{"compound": "LaCOB (Ca4LaO(BO3)3)", "space_group": "#8", "method": "DFT-r2SCAN", "hole mass (along b) [m_e]": 1.9, "hole mass (at 29° from the normal to the bc plane) [m_e]": 1.9, "hole mass (at 29° from c) [m_e]": 5.8}